Simulation summary

[DFT (r2SCAN)] Ga2 O3 (C2/m): volume of the conventional unit cell = 521.2 Å³, number of atoms in the cell = 40
[r2SCAN+rVV10] Co1 I1 K2 O6 (R3): unit cell volume (hexagonal axes, Z = 3) = 409.8 Å³, volume per atom = 13.66 Å³
[r2SCAN+rVV10] skutterudite Sn3Ir2Te3: unit cell volume (hexagonal axes) = 2465 Å³, number of atoms in the cell = 96
[r2SCAN+rVV10] MnPo2 (P-3m1): volume of the conventional unit cell (Z = 1) = 87.18 Å³
[vdW-DF2] Al1 N2 Sc1 (P-4m2): conventional cell volume (4 atoms) = 52.84 Å³
[DFT (r2SCAN)] brannerite-type ZnV2O6: cell volume (18 atoms) = 197.3 Å³
[PET-OMAD-S (machine-learned potential)] Al2 As1 Sb1 (R3m): cell volume (hexagonal axes) = 311.2 Å³, number of formula units Z = 3
[DFT (r2SCAN)] Bi1 Ga2 Rh4 Sb1 Ta4 (I-4): unit cell volume (Z = 2) = 451.0 Å³